At the r2SCAN meta-GGA level, tetragonal ordered SrZn2Ge1.5Si0.5 [P-4m2, No. 115] shows a cell volume per atom of 20 Å³ per atom. According to r2SCAN meta-GGA, monoclinic MoTaTi3 [C2/m, No. 12] has a cell volume per atom of 17 Å³ per atom. According to r2SCAN meta-GGA, monoclinic O4SbTm [P21/c, No. 14] has a cell volume per atom of 12 Å³ per atom. At the r2SCAN+rVV10 level, orthorhombic Cs2I3Tl [Immm, No. 71] shows a cell volume per atom of 51 Å³ per atom. At the r2SCAN meta-GGA level, monoclinic Al2Ga7Zn2 [C2/m, No. 12] shows a cell volume per atom of 18 Å³ per atom. According to rVV10, monoclinic ordered In0.5Ga0.5SbSe [Pm, No. 6] has a cell volume per atom of 32 Å³ per atom. According to DFT (PBEsol), tetragonal Cl2F2InRb [P4/mmm, No. 123] has a cell volume per atom of 24 Å³ per atom. At the r2SCAN+rVV10 level, tetragonal As4Sn2Ti [I4/mmm, No. 139] shows a cell volume per atom of 22 Å³ per atom. According to HSE12s, monoclinic Co3NiRh2 [C2/m, No. 12] has a cell volume per atom of 13 Å³ per atom. According to DFT (PBEsol), trigonal Al3AsP2 [P3m1, No. 156] (+0.75% uniaxial strain along [1-100]) has a cell volume per atom of 21 Å³ per atom. At the MACE-MPA-0 (machine-learned potential) level, NbWMo2 [Fm-3m] shows a cell volume per atom of 16 Å³ per atom. At the r2SCAN meta-GGA level, cubic Cd13Cs [Fm-3c, No. 226] shows a cell volume per atom of 24 Å³ per atom. At the CAM-B3LYP level, MgCd5S3Se3 [P3m1] shows a cell volume per atom of 27 Å³ per atom. According to r2SCAN+rVV10, monoclinic Cl3HoNd [C2/m, No. 12] has a cell volume per atom of 27 Å³ per atom. According to r2SCAN meta-GGA, TiNiCuGa [F-43m] has a cell volume per atom of 13 Å³ per atom. According to vdW-DF2, rhombohedral ordered AlP0.2Sb0.8 [R3m, No. 160] (at 3 GPa) has a cell volume per atom of 28 Å³ per atom. According to DFT (PBEsol), cubic MoS3Sr [Pm-3m, No. 221] has a cell volume per atom of 21 Å³ per atom. At the DFT (PBEsol) level, monoclinic Al2BiIn8N8Sb [Pm, No. 6] shows a cell volume per atom of 18 Å³ per atom. According to MS-PBEl, hexagonal GeHf2N [P63/mmc, No. 194] has a cell volume per atom of 15 Å³ per atom. At the SevenNet-l3i5 (machine-learned potential) level, orthorhombic Co3Hf2NiSi4 [C222, No. 21] shows a cell volume per atom of 13 Å³ per atom. At the r2SCAN+rVV10 level, orthorhombic LaPrS3 [Pnma, No. 62] shows a cell volume per atom of 25 Å³ per atom. At the DFT (PBEsol) level, orthorhombic NiSi2Y2Zn [Pmm2, No. 25] (at 10 GPa) (remark: doubtful: it relaxed to a cell whose proportions differ from the given one's by over 8%) shows a cell volume per atom of 16 Å³ per atom. According to r2SCAN+rVV10, rhombohedral CsI6K2La [R3, No. 146] has a cell volume per atom of 51 Å³ per atom. At the r2SCAN meta-GGA level, Li2Zr3N4 [P-3m1] shows a cell volume per atom of 11 Å³ per atom.